Computed values

Crystal & Symmetry & Theory & Volume of the unit cell (hexagonal axes) [Å³] & Number of formula units Z \\
\hline
Ta3Ni4 & R-3 & PBE & 589.4 & 6 \\